Co3Pd (P63/mmc), dilute Sr solute / r2SCAN / ΔH_sol(Sr) 3.50 eV / dissolution energy of strontium at saturation 5.61 eV / Sr impurity relaxation volume Ω_rel 18.9 Å3